With PET-OMAD-S (machine-learned potential), we obtain for ZrScRh10 [C2/m] a conventional cell volume of 343.3 Å³ and a number of atoms in the cell of 24.

With PET-OMat-S (machine-learned potential), we obtain for NiCu₃ [Pm3̄m] a cell volume V (4 atoms) of 45.93 Å³.

Calculations on alpha-Ga₂O₃ [R3̄c] with DFT-PBEsol yield a unit cell volume (hexagonal axes) of 291.8 Å³ and a number of atoms in the cell of 30.

Calculations on In₃NSb₂ [I4̄m2] with DFT-PBEsol yield a cell volume of 322.8 Å³ and a number of atoms in the cell of 12.

Calculations on hexagonal GaTe with PBE+D3(BJ) yield a unit-cell volume of 239.4 Å³ and a number of formula units Z of 4.

With r2SCAN+U, we obtain for PuCrAgO₆ [P3̄1c] a unit cell volume of 224.8 Å³ and a number of formula units Z of 2.

Calculations on WCuCsS₄ [I4̄] with r2SCAN+rVV10 yield a unit cell volume of 366.2 Å³ and a number of formula units Z of 2.

With B3LYP, we obtain for BiIn₇Zn₈P₈S₈ [R3m] a conventional cell volume (hexagonal axes, 96 atoms) of 2351 Å³.

Calculations on MoNb₅ [Cmmm] with HSEsol yield a unit cell volume (Z = 2) of 204.0 Å³.

With PET-OMat-S (machine-learned potential), we obtain for AlZr₂C [R3̄m] a unit-cell volume (hexagonal axes) of 208.4 Å³ and a number of formula units Z of 3.

Calculations on TaCs₃O₈ [I4̄2m] with DFT (r2SCAN) yield a cell volume V of 458.4 Å³ and a number of formula units Z of 2.

Calculations on ZrTl₂Cl₄IBr [Cm] with PET-OMAD-S (machine-learned potential) yield a cell volume of 548.9 Å³ and a number of atoms in the cell of 18.

With DFT-PBEsol, we obtain for MnB₂ [P6/mmm] a cell volume of 22.43 Å³ and a number of atoms in the cell of 3.

Calculations on ZrSc₂Zn [P4/mmm] with BEEF-vdW yield a cell volume (4 atoms) of 85.32 Å³.

Calculations on layered perovskite Sr2MoO4 [I4/mmm] with SevenNet-l3i5 (machine-learned potential) yield a unit cell volume of 209.9 Å³, a number of atoms in the cell of 14 and a volume per atom of 15.00 Å³.

Calculations on SnGa₂Sr₃Si [Imm2] with DFT-PBEsol yield a volume of the unit cell of 392.5 Å³, a number of formula units Z of 2 and a volume per atom of 28.04 Å³.